Ca₃Ni₃Ge in Cmcm by r²SCAN -> spectral reflectance R(λ) at 450 nm 48 %, spectral reflectance R(λ) at 550 nm 53 %, spectral reflectance R(λ) at 633 nm 54 %, spectral reflectance R(λ) at 650 nm 55 %
layered perovskite Li₂La₂Ti₃O₁₀, (001) slab, outermost layer half a layer of Li, subsurface O, from the bulk band edges by r²SCAN -> valence band maximum below the vacuum level 5.69 eV
La4CuGe8 in Pmm2 by r²SCAN -> electric field gradient Vzz at Cu 1.12 ×10²¹ V/m², asymmetry parameter of the electric field gradient at Cu 0.28, magnitude of the Cu quadrupole coupling constant 5.94 MHz, highest NQR transition frequency for Cu 3.00 MHz
NaFeVSe₃ in P2₁/m by r²SCAN -> degree of spin polarization of the current 7 %
Co3Ge2 in R-3m by r²SCAN -> volume scaling exponent of the magnetic moment 1.80, B 149 GPa
CaBiO(PO4) in P-1 by r²SCAN -> hull distance 0.0 meV per atom, cohesive energy 5.26 eV atom⁻¹, mass density 5.35 g/cm³, ΔEf with SOC -2.464 eV atom⁻¹
NaGdPd2F8 in I422 by r2SCAN shifted to the HSE06 gap -> direct-transition absorption onset at α = 1 × 10⁴ cm⁻¹ 3.59 eV, theoretical absorption onset relative to the band gap 0.24 eV, direct-transition absorption onset at α = 10 × 10⁴ cm⁻¹ 6.85 eV, absorption coefficient at 589 nm from direct transitions 0.00 per μm, ideal solar cell efficiency for a 0.5 μm thick absorber with direct absorption only 0.9 %
NdCuSb2 in P4/nmm by r²SCAN -> (ρλ)_max (worst transport axis) 85.2 ×10⁻¹⁶ Ω m²